{"formula": "Zr5Rh2In4", "sg": "Pbam, orthorhombic", "xc": "DFT-r2SCAN", "unscreened plasma frequency [eV]": 2.53, "r.m.s. Fermi speed [×10⁵ m/s]": 4.47, "ρ0λ product [×10⁻¹⁶ Ω m²]": 35.7, "lowest plasma frequency ωp [eV]": 1.03, "maximum plasma energy ħω_p [eV]": 3.99, "product of resistivity and electron mean free path along the most favourable axis [×10⁻¹⁶ Ω m²]": 15.0}
{"formula": "Ti2Si3", "sg": "Fmmm, orthorhombic", "xc": "DFT-r2SCAN", "unscreened plasma frequency [eV]": 2.34, "r.m.s. Fermi speed [×10⁵ m/s]": 3.89, "ρ0λ product [×10⁻¹⁶ Ω m²]": 36.1, "lowest plasma frequency ωp [eV]": 2.11, "maximum plasma energy ħω_p [eV]": 2.63, "product of resistivity and electron mean free path along the most favourable axis [×10⁻¹⁶ Ω m²]": 29.4}